Simulation summary

1. CoNi (010) (space group Pnma, No. 62), 7.9 Å film: PBEsol+DMFT Sommerfeld coefficient 56.70 mJ/(mol K²)
2. BaB2S4 (space group Cc): r2SCAN meta-GGA CV,m at 50 K 37.1 J/(mol K), CV,m at 100 K 71.4 J/(mol K), CV,m at 200 K 111.3 J/(mol K), CV,m at 298 K 134.4 J/(mol K), CV,m at 600 K 161.0 J/(mol K), CV,m at 1000 K 169.4 J/(mol K)
3. YNiAs (space group P6_3/mmc, No. 194): r2SCAN meta-GGA energy above the convex hull 39 meV per atom, E_coh per atom 5.05 eV per atom, DOS at the Fermi level 0.39 per eV per atom, Sommerfeld parameter γ from the bare DOS at EF 2.73 mJ/(mol K²), mass density 6.79 g/cm3
4. pure Cu5Sn4: r2SCAN meta-GGA reaction volume change ΔV/V0 (elements → compound) -6.04 %, heat of formation (ΔH_form) -25.38 kJ/mol, energy above competing phases 14.67 kJ/mol
5. Ba2CoAuN (space group P4/mmm), +1% biaxial strain in the (001) plane: PBEsol+DMFT Sommerfeld coefficient 36.470 mJ/(mol K²)
6. 6H-perovskite Ba3CaSb2O9: r2SCAN meta-GGA CV,m at 50 K 80 J/(mol K), CV,m at 100 K 158 J/(mol K), CV,m at 200 K 255 J/(mol K), CV,m at 298 K 303 J/(mol K), CV,m at 600 K 352 J/(mol K), CV,m at 1000 K 366 J/(mol K)
7. ZnScInS4 (space group Imma, No. 74): r2SCAN meta-GGA CV,m at 50 K 38.5 J/(mol K), CV,m at 100 K 91.7 J/(mol K), CV,m at 200 K 142.8 J/(mol K), CV,m at 298 K 158.9 J/(mol K), CV,m at 600 K 170.8 J/(mol K), CV,m at 1000 K 172.9 J/(mol K)
8. Au3Ga (space group Cmcm, No. 63): r2SCAN meta-GGA energy above the convex hull 23 meV per atom, E_coh per atom 3.37 eV per atom, DOS at the Fermi level 0.23 per eV per atom, Sommerfeld parameter γ from the bare DOS at EF 2.20 mJ/(mol K²), mass density 15.72 g/cm3, heat of formation with spin-orbit effects included -0.095 eV per atom
9. Co4Si (space group I4/m, No. 87), -1.5% uniaxial strain along [001], other dimensions held: PBEsol+DMFT Sommerfeld coefficient 33.090 mJ/(mol K²)
10. SrAuAs (space group P63/mmc): DFT (PBEsol) average linear CTE at room temperature 14.84 ppm/°C, α⊥c(300 K) 12.06 ppm/°C, c-axis coefficient of thermal expansion (CTE) at room temperature 20.39 ppm/°C, Grüneisen parameter at room temperature 1.561, Cp (300 K) 74.34 J/(mol K), entropy (298.15 K) 132.90 J/(mol K)
11. ZrNiH (space group Cmcm): r2SCAN meta-GGA energy above the convex hull 82 meV per atom, E_coh per atom 4.68 eV per atom, DOS at the Fermi level 0.47 per eV per atom, Sommerfeld parameter γ from the bare DOS at EF 3.33 mJ/(mol K²), mass density 7.30 g/cm3
12. Y3InN2 (space group P6_3/mmc, No. 194): r2SCAN, quasi-harmonic to first order, at constant pressure, with the electrons' part, if any r2SCAN isobaric heat capacity at room temperature 135.0 J/(mol K)
13. C4H20MnN2O10S2 (space group P-1): r2SCAN+U+rVV10 CV,m at 50 K 82 J/(mol K), CV,m at 100 K 179 J/(mol K), CV,m at 200 K 300 J/(mol K), CV,m at 298 K 398 J/(mol K), CV,m at 600 K 608 J/(mol K), CV,m at 1000 K 753 J/(mol K)
14. Sc2RhZn (space group P4/mmm): r2SCAN meta-GGA energy above the convex hull 12 meV per atom, E_coh per atom 4.47 eV per atom, DOS at the Fermi level 0.52 per eV per atom, Sommerfeld parameter γ from the bare DOS at EF 4.92 mJ/(mol K²), mass density 6.12 g/cm3
15. D019 MoIr3: r2SCAN meta-GGA S_vib(50 K) 8.4 J/(mol K), S_vib(100 K) 38.4 J/(mol K), S_vib(200 K) 92.4 J/(mol K), S_vib(298 K) 128.8 J/(mol K), S_vib(600 K) 196.8 J/(mol K), S_vib(1000 K) 247.2 J/(mol K)
16. C10H6CaN4O4 (space group I4_1/amd, No. 141): r2SCAN+rVV10 S_vib(50 K) 35 J/(mol K), S_vib(100 K) 100 J/(mol K), S_vib(200 K) 210 J/(mol K), S_vib(298 K) 302 J/(mol K), S_vib(600 K) 542 J/(mol K), S_vib(1000 K) 782 J/(mol K)
17. Sr2AuUS5 (space group Cmc2_1, No. 36): r2SCAN meta-GGA energy above the convex hull 54 meV per atom, E_coh per atom 4.72 eV per atom, DOS at the Fermi level 0.33 per eV per atom, Sommerfeld parameter γ from the bare DOS at EF 7.02 mJ/(mol K²), mass density 5.87 g/cm3, heat of formation with spin-orbit effects included -1.704 eV per atom
18. Au5Sb (space group P-62m, No. 189): r2SCAN meta-GGA energy above the convex hull 83 meV per atom, E_coh per atom 3.21 eV per atom, DOS at the Fermi level 0.27 per eV per atom, Sommerfeld parameter γ from the bare DOS at EF 3.90 mJ/(mol K²), mass density 16.32 g/cm3, heat of formation with spin-orbit effects included 0.081 eV per atom
19. TaMoRh6 (space group P-6m2): PBEsol+DMFT Sommerfeld coefficient 15.472 mJ/(mol K²)
20. ScNi4Au (space group F-43m, No. 216): r2SCAN meta-GGA energy above the convex hull 0.0 meV per atom, E_coh per atom 4.72 eV per atom, DOS at the Fermi level 0.85 per eV per atom, Sommerfeld parameter γ from the bare DOS at EF 12.00 mJ/(mol K²), mass density 10.23 g/cm3, heat of formation with spin-orbit effects included -0.384 eV per atom
21. CrRhSe4 (space group C2/m, No. 12): r2SCAN+rVV10 energy above the convex hull 102 meV per atom, E_coh per atom 3.92 eV per atom, DOS at the Fermi level 0.58 per eV per atom, Sommerfeld parameter γ from the bare DOS at EF 8.22 mJ/(mol K²), mass density 6.57 g/cm3
22. Sc6Pd5Sn (space group Cmmm, No. 65): r2SCAN meta-GGA energy above the convex hull 35 meV per atom, E_coh per atom 4.84 eV per atom, DOS at the Fermi level 0.63 per eV per atom, Sommerfeld parameter γ from the bare DOS at EF 17.9 mJ/(mol K²), mass density 6.83 g/cm3, heat of formation with spin-orbit effects included -0.849 eV per atom
23. LuRe2 (space group P6_3/mmc, No. 194): r2SCAN meta-GGA energy above the convex hull 0.0 meV per atom, E_coh per atom 6.82 eV per atom, DOS at the Fermi level 0.68 per eV per atom, Sommerfeld parameter γ from the bare DOS at EF 4.77 mJ/(mol K²), mass density 16.92 g/cm3, heat of formation with spin-orbit effects included -0.358 eV per atom
24. InAl2P2Bi (space group Cm, No. 8): DFT (PBEsol) min. optical phonon freq. at Γ (imag. as negative) 49.43 1/cm, average linear CTE at room temperature 3.440 ppm/°C, Grüneisen parameter at room temperature 0.448, Cp (300 K) 133.56 J/(mol K), entropy (298.15 K) 187.92 J/(mol K)